NbTa [R-3m] by OFR2 → cell volume V (hexagonal axes) 328.2 Å³, number of formula units Z 9
ZrY4As5 [I4/m] by r2SCAN → cell volume V (20 atoms) 472.0 Å³, volume per atom 23.60 Å³